Computed values

With r2SCAN meta-GGA, we obtain for BaPd6Ga12 (R-3m) a width of hyperbolic range of 0.00 eV and a mean interband ε2 from 800 to 2500 nm of 54. With r2SCAN meta-GGA, we obtain for Th5Sc3 (P4/mmm) a width of hyperbolic range of 0.00 eV and a mean interband ε2 from 800 to 2500 nm of 78.